DFT results

- NiCu5 intermetallic (C2/m): EAM (force field) conventional cell volume 141.1 Å³, number of formula units Z 2
- PdNiZn2 (Pmmm): optB88-vdW cell volume (4 atoms) 53.55 Å³
- Ga2NP (P3m1): PET-OMat-S+D3(BJ) (machine-learned potential) conventional cell volume 124.9 Å³, number of formula units Z 2, volume per atom 15.61 Å³
- lithium cadmium tin telluride Li2CdSnTe4 (I-4): r2SCAN+rVV10 conventional cell volume 522.4 Å³, number of atoms in the cell 16